Q: What does r²SCAN give for Ag1 Cu1 Pt1 [F-43m] (remark: without LO-TO splitting)?
A: The highest Γ-point phonon frequency is 222 cm⁻¹.